{"formula": "orthorhombic UVSe3", "sg": "Pnma", "case": "600 K", "xc": "r2SCAN", "phononic part of the thermal conductivity [W/(m·K)]": 0.94, "isotopically pure κ_ph [W/(m·K)]": 0.95, "phonon thermal conductivity κ_ph in grains of size 100 nm [W/(m·K)]": 0.83, "phonon thermal diffusivity [mm²/s]": 0.52, "volumetric heat capacity at constant volume [MJ/(m³ K)]": 1.81, "heat-capacity-weighted phonon–phonon linewidth in per cent of frequency": 3.6}
{"formula": "hexagonal Li3B2C6", "sg": "P6/mmm", "xc": "r2SCAN", "mass density [g/cm³]": 2.25, "formation energy with respect to competing phases [meV atom⁻¹]": 14, "cohesion energy [eV/atom]": 5.96, "total DOS at the Fermi energy [per eV per atom]": 0.10}
{"formula": "monoclinic NaV3O7", "sg": "C2", "xc": "r²SCAN+U with the gap of HSE06, with independent particles", "193 nm k value of the film": 1.18, "optical constant n of the film at a wavelength of 193 nm": 2.04}
{"formula": "rhombohedral ZnGeAsP", "sg": "R3m", "case": "hole carriers", "xc": "r²SCAN+SOC", "remark": "The undoped crystal's own electrons and holes change the coefficient by 10 μV/K or more up to 10²⁰ per cm³ at 300 K, up to 10²⁰ at 600 K and up to 10²⁰ at 900 K, and the second set's often at heavier doping and lower temperature too. Those values, of which some even have their sign reversed, hang on the overlap, and on giving electrons and holes the same relaxation time. r2SCAN can close a real gap. HSE06 gives these bands a gap of 0.04 eV", "maximum PF/τ at 300 K [×10¹⁰ W/(m K² s)]": 7.7, "maximum PF/τ at 600 K [×10¹⁰ W/(m K² s)]": 22, "maximum PF/τ at 900 K [×10¹⁰ W/(m K² s)]": 35}
{"formula": "zinc-blende ZnS", "sg": "F-43m", "case": "substitutional Ni on the Zn site, 1 in every 16 substituted", "xc": "PBEsol", "substitution energy E_sub [eV]": 1.91}
{"formula": "triclinic ZnP4O11", "sg": "P-1", "xc": "r2SCAN", "stiffness matrix element C45 [GPa]": -0.3, "stiffness matrix element C46 [GPa]": 0.1, "stiffness matrix element C56 [GPa]": 1.6}
{"formula": "monoclinic ordered Na0.5Li1.5BeS2", "sg": "Cm", "case": "at a pressure of 4 GPa", "xc": "r2SCAN", "remark": "without LO-TO splitting", "highest optical phonon frequency at Γ [1/cm]": 633}
{"formula": "monoclinic Th2PuS3", "sg": "C2/m", "xc": "r2SCAN", "calculated band-gap energy [eV]": 0.00}